Simulation summary

Zr2Mn3Sn (space group P63/mmc) | r2SCAN | quadrupole coupling size (Mn): 20.7 MHz | highest NQR line (Mn): 5.86 MHz | field gradient Vzz (Sn): -4.12 ×10²¹ V/m² | field gradient's asymmetry (Sn): 0.25
CaCu6Sb2 (space group No. 123) | r2SCAN | quadrupole coupling size (Sb): 247 MHz | highest NQR line (Sb): 74.1 MHz